Crystal, Symmetry, Case, Theory, Result
TiVGe, "I4/mmm, no. 139", "uniaxial [100] strain of +1%, laterally clamped", MACE-MPA-0 (machine-learned potential), lowest optical phonon at the zone centre (negative if imaginary) 125.5 cm⁻¹
TiW2Ga3, "Cmmm, no. 65", -, MS-PBEl, density of states within about 0.2 eV of the Fermi level 0.552 states/eV per atom
ordered Mg0.5Cd0.5Te, "P3m1, no. 156", -, GW (G₀W₀@r²SCAN), calculated band gap 2.63 eV
FeNb15O11, "P4/mmm, no. 123", "double counting: following, bands: pbesol, kelvin: 600", PBEsol+DMFT at 600 K, "magnetic ions' share of the states at the poorer edge of the gap by DMFT, taken as 0 if there is no gap or a wide band sets it 0.00 %"
Li3Hg, "Fm-3m, no. 225", -, DFT (r2SCAN), plasma frequency 6.82 eV; rms Fermi velocity 8.86 ×10⁵ m/s; resistivity times mean free path 9.78 ×10⁻¹⁶ Ω m²
Cr2CoRh, "I4/mmm, no. 139", -, DFT (r2SCAN), interband ε2 (3 eV) 26; interband ε2 (5 eV) 7.9
P-6m2 WN (10-10) grown on Imma Zn2SnO4 (010) [spinel (110)], -, -, r²SCAN+rVV10, shortest distance across 1.78 Å; interface dipole 0.83 eV
ordered Zr0.5Ti1.5N, "Imma, no. 74", at 8 GPa, DFT (r2SCAN), lowest optical phonon at the zone centre (negative if imaginary) 63.23 cm⁻¹